PET-OMAD-S (machine-learned potential) gives Ga3Al2P4Sb (space group Imm2) (+4.5% (001) biaxial strain, out-of-plane dimension fixed) a strain energy of 40.36 meV/atom and an average in-plane stress (tensile positive) of 5.997 GPa.

PET-OMat-S+D3(BJ) (machine-learned potential) predicts that ZrP2O6H2 (space group P-3m1) (+1.6% biaxial strain in the (0001) plane) has a strain energy of 4.083 meV/atom and an average in-plane stress (tensile positive) of 2.855 GPa.

SevenNet-0 (machine-learned potential) predicts that chromium titanium niobium nitride (CrTiNbN3) (space group P3m1) ((10-10)-plane biaxial strain: +1.5%) has a strain energy of 2.261 meV/atom and an average in-plane stress (tensile positive) of 2.614 GPa.

PET-MAD-S 1.6 (machine-learned potential) predicts that HfSiO4 (space group I41/amd) (-2% [110] uniaxial strain) has a strain energy of 2.223 meV/atom and a stress along the uniaxial loading direction (positive for tension) of -3.329 GPa.

PET-OMAD-S+D3(BJ) (machine-learned potential) gives half-Heusler TiIrSb (+2.4% [110] uniaxial strain) a strain energy of 4.242 meV/atom and a stress along the uniaxial loading direction (positive for tension) of 3.378 GPa.

EAM (force field) predicts that intermetallic AuAg2 (space group C2/m) ((001)-plane biaxial strain: -1.5%) has a strain energy of 3.387 meV/atom and an average in-plane stress (tensile positive) of -2.231 GPa.

r2SCAN predicts that Ga3Al2N4P (space group Cm) ((010)-plane biaxial strain: -1%) has a strain energy of 2.898 meV/atom and an average in-plane stress (tensile positive) of -3.783 GPa.

rigid-ion Morse (force field) gives MgGeO3 ilmenite (uniaxially strained by +1% along [0001], zero transverse strain) a strain energy of 0.927 meV/atom and a stress along the uniaxial loading direction (positive for tension) of 2.943 GPa.

CHGNet 0.3.0 (machine-learned potential) predicts that Zn2Ge2PAs3 (space group P1) (-2% [100] uniaxial strain) has a strain energy of 0.773 meV/atom and a stress along the uniaxial loading direction (positive for tension) of -0.527 GPa.

r2SCAN gives CsPbBr3 (space group Cmcm) (-2% uniaxial strain along [100]) a strain energy of 1.081 meV/atom and a stress along the uniaxial loading direction (positive for tension) of -0.424 GPa.

rigid-ion Morse (force field) predicts that MgZnO2 (space group Pmmn) (-0.75% biaxial strain in the (100) plane) has a strain energy of 1.194 meV/atom and an average in-plane stress (tensile positive) of -2.780 GPa.

PBEsol gives intermetallic Y4Rh3Pt (space group P4/mmm) (+3% (110) biaxial strain, out-of-plane dimension fixed) (remark: doubtful) a strain energy of 26.89 meV/atom.

SevenNet-l3i5 (machine-learned potential) predicts that intermetallic MnGa4 (space group Im-3m) (shear strain of +1.5% between the [110] and [001] directions) (remark: not the ground state) has a strain energy of 0.547 meV/atom and a shear component of the stress tensor of 0.668 GPa.

r2SCAN+rVV10 predicts that lithium scandium tin oxide (LiScSn2O6) (space group R3) (uniaxially strained by +2.4% along [0001], zero transverse strain) has a strain energy of 4.929 meV/atom and a stress along the uniaxial loading direction (positive for tension) of 5.721 GPa.

PET-OMat-S (machine-learned potential) gives Ba2MnZn2As2O2 (space group I4/mmm) ((001)-plane biaxial strain: -0.5%) a strain energy of 0.423 meV/atom and an average in-plane stress (tensile positive) of -0.676 GPa.

r2SCAN gives A15 V3Sn (space group Pm-3n) (-1.5% biaxial strain in the (111) plane) a strain energy of 2.741 meV/atom and an average in-plane stress (tensile positive) of -1.598 GPa.

MACE-MPA-0 (machine-learned potential) predicts that Rb2K2AgAuP2 (space group Pm) ((010)-plane biaxial strain: -1.5%) has a strain energy of 1.658 meV/atom and an average in-plane stress (tensile positive) of -0.601 GPa.

r2SCAN gives intermetallic Rb2K2CdBi2 (space group R-3m) ((10-10)-plane biaxial strain: +1%) a strain energy of 0.662 meV/atom and an average in-plane stress (tensile positive) of 0.249 GPa.

r2SCAN gives Ag3AsO4 (space group R3c) (+1% [11-20] uniaxial strain) a strain energy of 0.102 meV/atom and a stress along the uniaxial loading direction (positive for tension) of 0.283 GPa.

PET-MAD-S 1.6 (machine-learned potential) predicts that KTaO3 (space group Pm-3m) (+1.5% biaxial strain in the (110) plane) has a strain energy of 6.407 meV/atom and an average in-plane stress (tensile positive) of 5.274 GPa.

PBEsol+D3 gives rock-salt MgSe (space group Fm-3m) (-2% [111] uniaxial strain) a strain energy of 2.898 meV/atom and a stress along the uniaxial loading direction (positive for tension) of -2.223 GPa.

HSE06 gives BaNbP2O8 (space group C2/m) (+0.75% [100] uniaxial strain) a strain energy of 0.151 meV/atom and a stress along the uniaxial loading direction (positive for tension) of 0.462 GPa.

PBEsol predicts that B3N2P (space group I-4m2) (+4.5% [100] uniaxial strain) has a strain energy of 24.72 meV/atom and a stress along the uniaxial loading direction (positive for tension) of 22.49 GPa.

PBEsol+D3(BJ) predicts that potassium sodium copper selenide (KNaCu2Se2) (space group P-3m1) ((0001)-plane biaxial strain: -3%) has a strain energy of 22.76 meV/atom and an average in-plane stress (tensile positive) of -6.222 GPa.

PBEsol+D3 gives gallium aluminum arsenide (GaAl2As3) (space group P3m1) ((11-20)-plane biaxial strain: +1.6%) a strain energy of 5.482 meV/atom and an average in-plane stress (tensile positive) of 2.373 GPa.

r2SCAN gives CuCdGe2As4 (space group I-4) ((001)-plane biaxial strain: -1.2%) a strain energy of 1.436 meV/atom and an average in-plane stress (tensile positive) of -0.912 GPa.

MACE-MPA-0 (machine-learned potential) gives ordered Ge0.5Si0.5O2 (space group P-421m) ((100)-plane biaxial strain: -0.8%) a strain energy of 1.711 meV/atom and an average in-plane stress (tensile positive) of -3.872 GPa.

PET-OMAD-S (machine-learned potential) gives tantalum tungsten germanide (Ta2WGe2) (space group P4/mbm) ((001)-plane biaxial strain: +1.5%) a strain energy of 5.994 meV/atom and an average in-plane stress (tensile positive) of 3.961 GPa.

PET-OMat-S (machine-learned potential) predicts that chalcopyrite ZnSnP2 (space group I-42d) (+1.6% uniaxial strain along [001], other dimensions held) has a strain energy of 1.901 meV/atom and a stress along the uniaxial loading direction (positive for tension) of 1.597 GPa.

MEAM (force field) predicts that intermetallic PtNi (space group R-3m) ((11-20)-plane biaxial strain: -1%) has a strain energy of 2.794 meV/atom and an average in-plane stress (tensile positive) of -3.404 GPa.

Tersoff (force field) gives ordered Ge0.875Si0.125 (space group Cm) (shear strain of +4.5% between the [100] and [010] directions) a strain energy of 6.936 meV/atom and a shear component of the stress tensor of 2.201 GPa.

PET-OMat-S (machine-learned potential) predicts that lead titanium oxide (PbTi3O7) (space group P21/m) (+3% [010] uniaxial strain) has a strain energy of 6.642 meV/atom and a stress along the uniaxial loading direction (positive for tension) of 5.609 GPa.